Calculated properties

Task: estimate the r²SCAN with HSE06 band edges result for interstitial V in GaVO4 (space group Cmcm).
Answer: transition level above valence band (+5/+4) 0.77 eV, transition level below conduction band (+5/+4) 3.99 eV, transition level above valence band (+4/+2) 2.15 eV and transition level below conduction band (+4/+2) 2.61 eV

Q: What does HSE06 give for a Te antisite on the Cd site (Te_Cd) in ordered Cd₀.₇₅Zn₀.₂₅Te (space group I4̄2m) (4d position, fractional coordinates 0, 0.5, 0.25) (remark: further charges may be stable)?
A: The transition level above valence band (+2/+1) is 0.18 eV, the transition level below conduction band (+2/+1) is 1.53 eV, the transition level above valence band (+1/0) is 0.46 eV, the transition level below conduction band (+1/0) is 1.25 eV, the transition level above valence band (0/-2) is 1.55 eV and the transition level below conduction band (0/-2) is 0.16 eV.

Q: What does r²SCAN with HSE06 band edges give for N on the O site (N_O) in Ba₃SrZn₂W₂O₁₂ (space group R3m) (Wyckoff position 9b at (0.17, 0.83, 0.08))?
A: The transition level above valence band (+3/+2) is 1.05 eV and the transition level below conduction band (+3/+2) is 3.44 eV.

Task: estimate the r²SCAN with HSE06 band edges result for Be on the Al site (Be_Al) in MgAl₂TiO₆ (space group R3) (3a position with (x, y, z) = (0, 0, 0.21)).
Answer: transition level above valence band (0/-1) 1.25 eV and transition level below conduction band (0/-1) 3.99 eV

Q: What does DD-RSH-CAM give for Cl on O's site in C6H4N4O3Zn (space group P21/c) (site 4e at 0.29 0.55 0.7)?
A: The transition level above valence band (+1/0) is 2.54 eV, the transition level below conduction band (+1/0) is 3.47 eV, the transition level above valence band (0/-1) is 2.85 eV and the transition level below conduction band (0/-1) is 3.15 eV.

Q: What does HSE06 give for Sn on the In site (Sn_In) in AgInGeTe₄ (space group I4̄)?
A: The transition level above valence band (+1/0) is 0.92 eV, the transition level below conduction band (+1/0) is 0.42 eV, the transition level above valence band (0/-1) is 0.96 eV and the transition level below conduction band (0/-1) is 0.39 eV.

Q: What does r²SCAN give for Ge on the Si site (Ge_Si) in amorphous Si₀.₃₃₃₃O₀.₆₆₆₇ (average over sites) (remark: the same calculation in HSE06 failed its lab check; a learned potential made the glass; only 1 of 6 sites gave a value)?
A: The transition level above valence band (+1/0) is -0.33 eV.

Q: What does r²SCAN+rVV10 with HSE06 band edges give for a S antisite on the Ga site (S_Ga) in InGaS₃ (space group Cmc2₁)?
A: The transition level above valence band (+3/+1) is 0.50 eV, the transition level below conduction band (+3/+1) is 2.27 eV, the transition level above valence band (+1/0) is 1.05 eV, the transition level below conduction band (+1/0) is 1.72 eV, the transition level above valence band (0/-1) is 1.45 eV and the transition level below conduction band (0/-1) is 1.32 eV.

Q: What does r²SCAN with HSE06 band edges give for N on the S site (N_S) in ordered ZnSe₀.₅S₀.₅ (space group R3m)?
A: The transition level above valence band (0/-1) is 0.10 eV and the transition level below conduction band (0/-1) is 2.51 eV.

Task: estimate the HSE06 result for a S antisite on the Zn site (S_Zn) in sphalerite (zinc sulphide).
Answer: transition level above valence band (+2/+1) 0.31 eV, transition level below conduction band (+2/+1) 3.06 eV, transition level above valence band (+1/0) 0.64 eV, transition level below conduction band (+1/0) 2.73 eV, transition level above valence band (0/-1) 2.09 eV and transition level below conduction band (0/-1) 1.28 eV

Task: estimate the HSE06 result for an As antisite on the In site (As_In) in ordered In₀.₁₂₅Ga₀.₈₇₅As (space group F4̄3m) (remark: further charges may be stable).
Answer: transition level above valence band (+2/+1) 0.59 eV and transition level below conduction band (+2/+1) 0.46 eV

Q: What does HSE06 give for a missing Sb atom (V_Sb) in double perovskite Ba₂ScSbO₆ (remark: further charges may be stable)?
A: The transition level above valence band (+2/-1) is 1.50 eV, the transition level below conduction band (+2/-1) is 3.84 eV, the transition level above valence band (-1/-5) is 2.15 eV and the transition level below conduction band (-1/-5) is 3.19 eV.

Task: estimate the DD-RSH-CAM result for a missing Se atom (V_Se) in Zn₃Te₂Se (space group Cc) (remark: further charges may be stable).
Answer: transition level above valence band (+2/0) 1.06 eV, transition level below conduction band (+2/0) 1.66 eV, transition level above valence band (0/-2) 1.95 eV and transition level below conduction band (0/-2) 0.77 eV

Task: estimate the HSE06 result for Mg on the Cu site (Mg_Cu) in orthorhombic copper cadmium germanium sulfide (remark: further charges may be stable).
Answer: transition level above valence band (+1/0) 1.65 eV and transition level below conduction band (+1/0) 0.02 eV

Task: estimate the HSE06 result for C on B's site next to N on B's site in h-BN (space group P63/mmc).
Answer: transition level above valence band (+2/+1) 0.62 eV, transition level below conduction band (+2/+1) 4.93 eV, transition level above valence band (+1/0) 2.81 eV, transition level below conduction band (+1/0) 2.74 eV, transition level above valence band (0/-1) 4.50 eV and transition level below conduction band (0/-1) 1.05 eV

Q: What does r²SCAN+rVV10 with HSE06 band edges give for O on the As site (O_As) in Cd₂SnSiAs₄ (space group I4̄) (remark: further charges may be stable)?
A: The transition level above valence band (+1/-1) is 0.46 eV and the transition level below conduction band (+1/-1) is 0.46 eV.